First-principles data

With r²SCAN, we obtain for Ag₂Cu₅ (C2/m, No. 12) a nearest neighbours (Cu–Cu) of 2.47 Å and a nearest neighbours (Cu–Ag) of 2.67 Å. Calculations on As₂Ni₄Sc (P4₂/mnm, No. 136) with r²SCAN yield a nearest neighbours (Ni–As) of 2.34 Å and a nearest neighbours (Sc–As) of 2.82 Å. With r²SCAN, we obtain for PrTl₃ (Pm-3m, No. 221) a nearest neighbours (Pr–Tl) of 3.41 Å. Calculations on MnGeS4 (C2/m) with r2SCAN+rVV10 yield a nearest neighbours (Mn–S) of 2.35 Å and a nearest neighbours (Ge–S) of 2.39 Å. Calculations on CoEr₂Ge₂ (C2/m, No. 12) with r²SCAN yield a nearest neighbours (Co–Ge) of 2.37 Å and a nearest neighbours (Er–Ge) of 2.89 Å. With r²SCAN, we obtain for BeSe₂Zn (R3m, No. 160) a nearest neighbours (Be–Se) of 2.22 Å and a nearest neighbours (Zn–Se) of 2.40 Å. Calculations on F₁₉MgO₅V₆ (P1, No. 1) with r2SCAN+U+rVV10 yield a nearest neighbours (V–O) of 1.57 Å, a nearest neighbours (V–F) of 1.71 Å and a nearest neighbours (Mg–F) of 1.91 Å. With r²SCAN, we obtain for AgGe₂La₂Pd (P-6m2, No. 187) a nearest neighbours (Ag–Ge) of 2.55 Å, a nearest neighbours (Pd–Ge) of 2.55 Å and a nearest neighbours (La–Pd) of 3.26 Å. With r²SCAN, we obtain for Ge₂NbTaZr₂ (Immm, No. 71) a nearest neighbours (Ta–Nb) of 2.74 Å, a nearest neighbours (Ta–Ge) of 2.78 Å and a nearest neighbours (Zr–Ge) of 2.81 Å. With r2SCAN+rVV10, we obtain for AmCl₆Fr (R-3m, No. 166) a nearest neighbours (Am–Cl) of 2.52 Å and a nearest neighbours (Fr–Cl) of 3.66 Å. Calculations on TlBiTeSe (R3m) with r2SCAN+rVV10 yield a nearest neighbours (Bi–Se) of 3.01 Å, a nearest neighbours (Bi–Te) of 3.11 Å and a nearest neighbours (Tl–Se) of 3.18 Å. Calculations on Ca₂O₈Ti₃ (P6₃mc, No. 186) with r²SCAN yield a nearest neighbours (Ti–O) of 1.92 Å and a nearest neighbours (Ca–O) of 2.15 Å.